Calculated properties

AsBa2In2Sn2 (space group C2/m) was studied in DFT-r2SCAN, where its bare intraband plasma frequency ħω_p equals 3.21 eV, its smallest principal Drude plasma energy ħω_p equals 0.96 eV, its lowest volume plasmon energy E_p equals 10.91 eV, its solar energy absorption of an opaque layer equals 46 %, its light transmittance τ_v of a 10 nm layer equals 28 % and its width of the photon-energy range with hyperbolic dispersion equals 0.06 eV.

K2TlBiCl6 (space group R3) was studied in r2SCAN+rVV10, where its m_n* parallel to the (001) plane equals 1.7 m0 and its effective electron mass in the c direction equals 1.2 m0.